Calculated properties

Task: estimate the r2SCAN result for La2Co2Ni (C2/m).
Answer: Ni 3d electron count per atom (filled states) 8.8 and occupied Ni 3d band center relative to the Fermi level -2.08 eV

Task: estimate the r2SCAN+rVV10 result for a statistically disordered mixed crystal of GeTe$_{0.062}$Se$_{0.938}$ (Pnma).
Answer: formation enthalpy -0.2 eV atom⁻¹

Q: What does PET-OMat (a learned potential that was trained on PBE), at its own relaxed structure and not DFT's give for C15 HfV2 (Fd-3m) (remark: in space group I4_1/amd)?
A: The formation enthalpy is 0.0 eV atom⁻¹.

Q: What does PBEsol give for GaAl$_2$As$_2$Sb (Pm) (remark: doubtful)?
A: The mean clamped-ion dielectric constant is 11.80 and the directionally averaged long-wavelength refractive index is 3.436.

Task: estimate the r2SCAN+rVV10 result for Pd$_5$BiSe$_2$ (I4/mmm).
Answer: ρ × λ (worst axis) 44.3 ×10⁻¹⁶ Ω m²

Q: What does r2SCAN give for YNiSi (I4$_1$md)?
A: The CIE 1976 lightness is 81, the CIE a* is -4, the colour coordinate b* is 19 and the CIELAB chroma C* is 19.

Q: What does r2SCAN+rVV10 give for the (31-2) Na$_2$Pb$_3$S$_4$ surface (C2/m)?
A: The E$_{vac}$ − E$_{VBM}$ is 4.5 eV.

Task: estimate the r2SCAN+rVV10 with HSE06 band edges result for the Cr(110)/LaScO$_3$(100) interface.
Answer: E$_c$ − E$_F$ at the interface 1.46 eV